First-principles data

Q: What does DFT-HSE06 give for neutral S on the Br site in Bi2ScS4Br [C2/m] (periodic cell with 48 atoms)?
A: The average nearest-neighbor outward relaxation at the defect site is -0.025 angstrom and the maximum displacement of a host atom from its unrelaxed position is 0.059 angstrom.

Q: What does DFT-r2SCAN give for marcasite cobalt disulfide?
A: The real part of the dielectric constant at a wavelength of 633 nm is 11 and the imaginary part of the dielectric constant at a wavelength of 633 nm is 6.9.

Q: What does LAK give for the (101) surface of Pb2SeTe [I41/amd] (11.2 Å film)?
A: The surface electron affinity is 3.41 eV.

Q: What does DFT-r2SCAN give for Mg6SeS5 [C2/m]?
A: The phonon free energy at 50 K is 40 meV per atom, the phonon free energy at 100 K is 38 meV per atom, the phonon free energy at 200 K is 26 meV per atom, the phonon free energy at 298 K is 3 meV per atom, the phonon free energy at 600 K is -108 meV per atom and the phonon free energy at 1000 K is -315 meV per atom.

Task: estimate the DFT-r2SCAN result for Ca2Ge3O8 [C2/m].
Answer: pressure coefficient of the highest-frequency mode 4.8 cm-1/GPa, −∂ln ν/∂ln V for the topmost phonon mode 0.99, minimum Grüneisen coefficient of vibrational modes with wavenumbers of at least 50 cm-1 0.49 and B_0 147 GPa

Q: What does DFT-r2SCAN give for AmMnLi3N3 [R-3]?
A: The ΔE_f is -0.78 eV atom⁻¹.

Q: What does r2SCAN with spin–orbit coupling give for RuNbP [Pnma] (remark: The undoped crystal's own electrons and holes change the coefficient by 10 μV/K or more up to 10²¹ per cm³ at 300 K, up to 10²¹ at 600 K and up to 10²¹ at 900 K, and the second set's often at heavier doping and lower temperature too. Those values, of which some even have their sign reversed, hang on the overlap, and on giving electrons and holes the same relaxation time. r2SCAN can close a real gap. HSE06 gives these bands no gap)?
A: The undoped a-axis Seebeck coefficient at 300 K is -19 μV K⁻¹, the undoped a-axis Seebeck coefficient at 600 K is -32 μV K⁻¹, the undoped a-axis Seebeck coefficient at 900 K is -34 μV K⁻¹, the thermopower S (undoped, b direction, 300 K) is 1 μV K⁻¹, the thermopower S (undoped, b direction, 600 K) is -1 μV K⁻¹ and the thermopower S (undoped, b direction, 900 K) is -6 μV K⁻¹.

Task: estimate the r2SCAN+rVV10 shifted to the HSE06 gap result for C4H8Br2CdO4Pb2 [P-1].
Answer: RI (long-wavelength limit) 1.88, high-frequency dielectric constant 3.53, index of refraction at 589 nm 1.93, long-wavelength Δn 0.056, double refraction for 589 nm light 0.062 and Abbe number (ν_d) 25

Q: What does r2SCAN+rVV10 with HSE06 band edges give for the fluorite calcium fluoride (111)/tetragonal copper(I) sulfide (102) heterointerface?
A: The valence-band offset (CaF2 minus Cu2S) is -4.78 eV and the conduction-band offset (CaF2 minus Cu2S) is 3.40 eV.

Q: What does r2SCAN+U give for Ta16CoNi7O48 [C2/m]?
A: The calculated energy gap is 3.18 eV.

Q: What does PBEsol+SOC give for the (100) surface of Sn2Zn2Eu [P4/nmm] (film thickness 4.5 Å)?
A: The WF is 4.10 eV.

Task: estimate the vdW-DF2 result for CuNiLa2 [Fm-3m].
Answer: density of states within about 0.2 eV of the Fermi energy 1.013 states/eV per atom and Fermi velocity averaged over the Fermi surface 3.552 10⁵ m/s